Calculated properties

Q: What does PET-OMAD, anharmonic (SCPH), at 300 K (on a structure that the potential relaxed and DFT didn't) give for hexagonal IO6SrTl (P-6c2) (temperature: 300)?
A: The mean atomic volume at 300 K by SCPH with a machine-learned force field (MLFF) is 15.89 Å³/atom and the vibrational entropy at 300 K from SCPH with a machine-learning potential is 216.0 J/(mol K).

Task: estimate the PBEsol, harmonic result for trigonal P2Ru3 (P-3m1).
Answer: ratio of upper to lower edge frequency of the lowest phonon band gap (PBEsol, 1 if no gap) 1.12, E_ZPE from PBEsol phonons 45.3 meV per atom, phonon entropy at 298 K calculated with the PBEsol functional 130.0 J/(mol K) and PBEsol harmonic phonon heat capacity CV at 298 K 109.0 J/(mol K)